Task: estimate the r2SCAN result for In3ScO6 [Cm].
Answer: unit-cell volume (Z = 2) 259.1 Å³

Task: estimate the HSE06 result for Li2HgSiS2Se2 [Fmm2].
Answer: unit cell volume (32 atoms) 712.9 Å³

Task: estimate the LDA result for Na2ScPS4 [P2/m].
Answer: conventional cell volume (Z = 1) 146.9 Å³

Task: estimate the r2SCAN result for Sr4La5C18 [C2/m].
Answer: unit cell volume 955.3 Å³ and number of formula units Z 2

Task: estimate the PBEsol result for Zr2N [Pnnm].
Answer: unit cell volume (6 atoms) 94.36 Å³

Task: estimate the LDA result for In4PAs3 [Pc].
Answer: unit cell volume (16 atoms) 424.5 Å³

Task: estimate the PET-OMat-S (machine-learned potential) result for Y2HfP3 [C2/m].
Answer: cell volume V 250.5 Å³, number of atoms in the cell 12 and volume per atom 20.88 Å³

Task: estimate the r2SCAN result for Sn5Ge2Si3 [R3m].
Answer: cell volume (hexagonal axes) 838.2 Å³ and number of formula units Z 3

Task: estimate the r2SCAN result for Au2CuAg5 [Pmm2].
Answer: unit cell volume (8 atoms) 133.7 Å³

Task: estimate the PBEsol result for Al2GaFe3 [P4/mmm].
Answer: conventional cell volume 69.27 Å³ and number of atoms in the cell 6

Q: What does PBE give for Ca3H2I4 [I4/mmm]?
A: The unit cell volume (Z = 2) is 718.0 Å³.

Task: estimate the PBEsol result for HgCd3Se4 [P-43m].
Answer: cell volume 227.4 Å³ and number of formula units Z 1

Q: What does PET-OMat-S (machine-learned potential) give for Ta3AlC2 [P63/mmc]?
A: The unit cell volume is 161.2 Å³ and the number of atoms in the cell is 12.

Q: What does SevenNet-l3i5 (machine-learned potential) give for HfZrPbSrO6 [Pm]?
A: The unit-cell volume (Z = 1) is 147.4 Å³ and the volume per atom is 14.74 Å³.

Task: estimate the MACE-MPA-0+D3(BJ) (machine-learned potential) result for Ga2Li2SeTe3 [C2].
Answer: cell volume V 434.0 Å³ and number of formula units Z 2

Task: estimate the PET-MAD-S 1.6 (machine-learned potential) result for Ti3HfSi8 [C222].
Answer: volume of the unit cell 347.4 Å³, number of formula units Z 2 and volume per atom 14.48 Å³